Crystal & Symmetry & System & expt. & Functional & Result \\
\hline
CsPbPO$_{4}$ & No. 62 & - & - & r2SCAN & heat capacity C$_{v}$ at 50 K 52.5 J/(mol K); heat capacity C$_{v}$ at 100 K 81.2 J/(mol K); heat capacity C$_{v}$ at 200 K 111.3 J/(mol K); heat capacity C$_{v}$ at 298 K 130.2 J/(mol K); heat capacity C$_{v}$ at 600 K 157.5 J/(mol K); heat capacity C$_{v}$ at 1000 K 167.3 J/(mol K) \\
intermetallic La$_{3}$PdAg & No. 12 & - & - & r2SCAN & E above hull 55 meV atom⁻¹; cohesive energy per atom 4.16 eV/atom; N(E$_{F}$) 0.96 per eV per atom; bare Sommerfeld coefficient 11.25 mJ/(mol K²); density 6.93 g/cm3 \\
intermetallic Sr$_{5}$PtIn$_{2}$ & No. 55 & - & - & r2SCAN & E above hull 56 meV atom⁻¹; cohesive energy per atom 2.96 eV/atom; N(E$_{F}$) 0.51 per eV per atom; bare Sommerfeld coefficient 9.60 mJ/(mol K²); density 4.75 g/cm3; formation energy E$_{f}$ calculated with spin–orbit coupling (SOC) -0.513 eV/atom \\
intermetallic Co$_{2}$Pt$_{2}$Cu & No. 44 & (110) surface, 6.4 Å film & - & PBEsol+DMFT & γ$_{el}$ 130.00 mJ/(mol K²) \\
Ag$_{3}$Br$_{3}$F & No. 63 & - & - & r2SCAN+rVV10 & E above hull 15 meV atom⁻¹; cohesive energy per atom 2.72 eV/atom; N(E$_{F}$) 0.49 per eV per atom; bare Sommerfeld coefficient 8.12 mJ/(mol K²); density 6.09 g/cm3 \\
TaNbV2N4 & Pmm2 & - & - & PBEsol+DMFT & γ$_{el}$ 1.352 mJ/(mol K²) \\
intermetallic MoMnFeZn & No. 216 & on the lattice of MoMnFeAl & - & PBEsol+DMFT & γ$_{el}$ 31.524 mJ/(mol K²) \\
Fe5Te8 & C2/m & on the lattice of V5Te8 & - & PBEsol+DMFT & γ$_{el}$ 123.57 mJ/(mol K²) \\
V$_{2}$CAs & No. 194 & - & band gap 0 eV (MAX phase, a metal, no gap), Sommerfeld coefficient 11.68 mJ/(mol K²) (MAX phase, low-temperature heat capacity) & r2SCAN+DMFT at 600 K with a fixed double counting, paramagnetic & DMFT-calculated electronic gap of the paramagnet 0.0 eV; DMFT mass enhancement 1.21; DMFT Sommerfeld coefficient C$_{el}$/T per formula unit 7.7 mJ/(mol K²); max. local √⟨m_z²⟩ (DMFT) 1.77 Bohr magnetons; maximum single-axis long-lived local moment of the paramagnetic phase from DMFT 0.12 Bohr magnetons \\
BaIn2Te2Se2 & Cccm & - & - & r2SCAN+rVV10 & phonon contribution to the entropy (T = 50 K) 63.7 J/(mol K); phonon contribution to the entropy (T = 100 K) 143.5 J/(mol K); phonon contribution to the entropy (T = 200 K) 249.9 J/(mol K); phonon contribution to the entropy (T = 298 K) 316.4 J/(mol K); phonon contribution to the entropy (T = 600 K) 436.8 J/(mol K); phonon contribution to the entropy (T = 1000 K) 525.7 J/(mol K) \\
SrAg$_{2}$SnS$_{4}$ (strontium silver tin sulfide) & No. 23 & - & - & r2SCAN & phonon contribution to the entropy (T = 50 K) 58.4 J/(mol K); phonon contribution to the entropy (T = 100 K) 133.6 J/(mol K); phonon contribution to the entropy (T = 200 K) 241.6 J/(mol K); phonon contribution to the entropy (T = 298 K) 313.6 J/(mol K); phonon contribution to the entropy (T = 600 K) 448.8 J/(mol K); phonon contribution to the entropy (T = 1000 K) 549.6 J/(mol K) \\
ZrNbN$_{2}$ (zirconium niobium nitride) & No. 57 & - & - & r2SCAN & E above hull 65 meV atom⁻¹; cohesive energy per atom 7.01 eV/atom; N(E$_{F}$) 0.32 per eV per atom; bare Sommerfeld coefficient 2.96 mJ/(mol K²); density 7.78 g/cm3 \\
HgCdSeS & No. 160 & - & - & r2SCAN+rVV10 & heat capacity C$_{v}$ at 50 K 44.4 J/(mol K); heat capacity C$_{v}$ at 100 K 70.4 J/(mol K); heat capacity C$_{v}$ at 200 K 89.6 J/(mol K); heat capacity C$_{v}$ at 298 K 94.8 J/(mol K); heat capacity C$_{v}$ at 600 K 98.4 J/(mol K); heat capacity C$_{v}$ at 1000 K 99.2 J/(mol K) \\
γ′-TiCo$_{3}$ & - & -0.75% biaxial strain in the (001) plane & - & PBEsol+DMFT & γ$_{el}$ 23.744 mJ/(mol K²) \\
Ba$_{8}$Sb$_{5}$Te & No. 82 & - & - & r2SCAN+rVV10 & E above hull 15 meV atom⁻¹; cohesive energy per atom 3.88 eV/atom; N(E$_{F}$) 0.71 per eV per atom; bare Sommerfeld coefficient 23.4 mJ/(mol K²); density 5.35 g/cm3; formation energy E$_{f}$ calculated with spin–orbit coupling (SOC) -1.437 eV/atom \\
Rb$_{3}$Mo$_{2}$Cl$_{9}$ (rubidium molybdenum chloride) & No. 194 & - & - & r2SCAN+U+rVV10 & heat capacity C$_{v}$ at 50 K 147 J/(mol K); heat capacity C$_{v}$ at 100 K 241 J/(mol K); heat capacity C$_{v}$ at 200 K 309 J/(mol K); heat capacity C$_{v}$ at 298 K 329 J/(mol K); heat capacity C$_{v}$ at 600 K 344 J/(mol K); heat capacity C$_{v}$ at 1000 K 347 J/(mol K) \\